Computed values

Crystal, Symmetry, Method, Result
Ga₃AlN₂P₂, R3m, HISS, unit-cell volume (hexagonal axes) 366.1 Å³; number of formula units Z 3
Nb₇Cr, I4/mmm, r²SCAN, unit-cell volume 274.7 Å³; number of atoms in the cell 16
In₃GaN₄, C2/m, GFN1-xTB (tight binding), unit-cell volume 428.6 Å³; number of atoms in the cell 32; volume per atom 13.39 Å³
PbOsF₆, R3̄m, HSE06, "unit-cell volume (hexagonal axes, Z = 3) 338.6 Å³"
Cd₇S₅SeTe, R3m, MACE-MPA-0 (machine-learned potential), "unit-cell volume (hexagonal axes, Z = 3) 937.2 Å³; volume per atom 22.31 Å³"
TiIr7N16, P1, r²SCAN, unit-cell volume 221.0 Å³; number of atoms in the cell 24
Ba₂Cu, P3̄m1, LDA, unit-cell volume 126.5 Å³; number of atoms in the cell 3
OsTcO₆, P4/mmm, PET-OMAD-S (machine-learned potential), unit-cell volume (Z = 1) 103.7 Å³; volume per atom 12.96 Å³
Cu2AlBSe4, I-4, rVV10+U, unit-cell volume 323.4 Å³; number of formula units Z 2
Sn₂S₂SeTe, P3m1, r2SCAN+rVV10, unit-cell volume 303.4 Å³; number of atoms in the cell 12
CsRb₂TlCl₆, R3̄, r2SCAN+rVV10, "unit-cell volume (hexagonal axes, Z = 3) 1066 Å³; volume per atom 35.54 Å³"
CdSb, Pbca, r2SCAN+rVV10, unit-cell volume (Z = 8) 463.7 Å³; volume per atom 28.98 Å³
BiSbS₃, Pnma, HSE06+D3, unit-cell volume (20 atoms) 466.6 Å³; volume per atom 23.33 Å³
PrB₂C₂, P4/mbm, r2SCAN+rVV10, unit-cell volume (Z = 2) 112.5 Å³
TaIrGe, Pnma, r²SCAN, unit-cell volume (Z = 4) 185.3 Å³; volume per atom 15.44 Å³
NiPdAu₇, P3̄1m, PET-OMat-S (machine-learned potential), unit-cell volume (18 atoms) 303.8 Å³
NaCaSb, F4̄3m, r2SCAN+rVV10, unit-cell volume (Z = 4) 394.0 Å³
KNaPo₂, P6₃/mmc, r2SCAN+rVV10, unit-cell volume 316.2 Å³; number of formula units Z 2; volume per atom 39.53 Å³
ZrTi₂GeO₈, Cm, PET-OMat-S (machine-learned potential), unit-cell volume (24 atoms) 294.6 Å³; volume per atom 12.27 Å³
MgScCuZn, P-43m, PET-MAD-S 1.6 (machine-learned potential), unit-cell volume 272.7 Å³; number of formula units Z 4; volume per atom 17.04 Å³
Cu₄AgAl₅, P4/mmm, PBEsol, unit-cell volume (10 atoms) 136.7 Å³
SnGeSeTe, R3m, r2SCAN+SOC, unit-cell volume (hexagonal axes) 336.8 Å³; number of atoms in the cell 12
Ca₂Mn₂Ni₁₅, R3̄m, r²SCAN, "unit-cell volume (hexagonal axes, 57 atoms) 723.3 Å³; volume per atom 12.69 Å³"
ScMgAg, Pnma, r²SCAN, unit-cell volume 248.5 Å³; number of formula units Z 4
KScSe2, R-3m, r²SCAN, unit-cell volume (hexagonal axes) 313.3 Å³; number of formula units Z 3
Ba₃GaN₃, P6₃/m, r²SCAN, unit-cell volume 320.5 Å³; number of formula units Z 2; volume per atom 22.89 Å³
TlSe-type TlInTe2, I4/mcm, PBEsol, unit-cell volume (Z = 4) 503.9 Å³
Cs₂Li₂GeO₄, P1̄, PBE, unit-cell volume 315.7 Å³; number of formula units Z 2; volume per atom 17.54 Å³
CaMg, Pm-3m, MACE-MPA-0 (machine-learned potential), unit-cell volume 62.39 Å³; number of atoms in the cell 2
V₃W₂, Fmmm, r2SCAN+SOC, unit-cell volume 284.0 Å³; number of formula units Z 4; volume per atom 14.20 Å³
ThPt₂Ge₂, P4/nmm, r²SCAN, unit-cell volume (Z = 2) 190.6 Å³; volume per atom 19.06 Å³
InTaO₄, P2₁2₁2, PBEsol, unit-cell volume (12 atoms) 145.8 Å³